Within DFT (LDA), cubic CsO4Cl is found to have a unit cell volume of 420.2 Å³ and a number of atoms in the cell of 24.

Within DFT-r2SCAN, Ru2AgCu5 (space group P4/mmm, No. 123) is found to have a unit cell volume of 102.8 Å³ and a number of atoms in the cell of 8.

Within PET-MAD-S 1.6 (machine-learned potential), loellingite FeAs2 is found to have a unit cell volume (Z = 2) of 89.93 Å³ and a volume per atom of 14.99 Å³.

hcp Al (space group P63/mmc) was studied in DFT-PBEsol, where its unit cell volume (2 atoms) equals 32.63 Å³.